Calculated properties

Formula, Space group, System, Method, Energy of cleavage [J/m^2]
Hf2VS4Se2, "C2/m, no. 12", "ultrathin sheet, layer number N = 1", rVV10, 0.41
NiTa2Se6, "C2/m, no. 12", "ultrathin sheet, layer number N = 1", rVV10, 0.42
ordered W0.5Mo0.5S1.5Se0.5, "C2/m, no. 12", "ultrathin sheet, layer number N = 1", rVV10, 0.45
TeSe2, "R-3m, no. 166", "ultrathin sheet, layer count 3", LDA, 0.26
ordered Zr0.5Ti0.5I2, "Cm, no. 8", "ultrathin sheet, layer number N = 1", rVV10, 0.33
ordered Hf0.75Ti0.25Te2, "R-3m, no. 166", "ultrathin sheet, layer count 3", r2SCAN+D3(BJ), 0.34
NpSe3, "P21/m, no. 11", "ultrathin sheet, layer count 2", rVV10, 0.37
ordered Hf0.5Zr0.5SSe, "P21/m, no. 11", "ultrathin sheet, layer count 4", r2SCAN+D3(BJ)-ATM, 0.27
MgSn2O3, Pmmn, "sheet, 1 layer", rVV10, 0.31
PH4I, "P4/nmm, no. 129", "ultrathin sheet, layer count 3", r2SCAN+D3(BJ), 0.90
orthorhombic silicon diphosphide, "Pnma, no. 62", "ultrathin sheet, layer count 3", r2SCAN+D3(BJ), 0.38
SnReS4, "Pmma, no. 51", "ultrathin sheet, layer number N = 1", rev-vdW-DF2, 0.86